Ga3P2As [Imm2]
functional: DFT (PBE)
unit cell volume: 261.0 Å³
number of atoms in the cell: 12
volume per atom: 21.75 Å³